Computed values

monoclinic C10H12N2 in P21/c, at p = 1.5 GPa / r2SCAN+D3(BJ) / longest distance from H to its first shell of neighbours: 1.094 Å / change in volume: -8.812 %
Au2AgIn in C2/m / LDA / theoretical band gap: 0.00 eV